Simulation summary

Crystal	Space group	measured	Method	Mean linear thermal expansion coefficient at 300 K from r2SCAN [×10⁻⁶ K⁻¹]	r²SCAN mean coefficient of linear thermal expansion (CLTE) between 300 and 1000 K [×10⁻⁶ K⁻¹]	Thermodynamic Gruneisen parameter γth at T = 300 K from the r2SCAN meta-GGA	r2SCAN thermal pressure coefficient at 300 K [MPa/K]
ordered Mg0.8Zn0.2Se	Cmc2_1, orthorhombic	-	r2SCAN, quasi-harmonic to first order	6.3	7.0	0.65	0.97
rock-salt ZrN	Fm-3m	linear thermal expansion coefficient = 7.03 10⁻⁶/K (ceramic, mean up to this temperature)	r2SCAN, quasi-harmonic to first order	6.7	7.9	1.87	5.18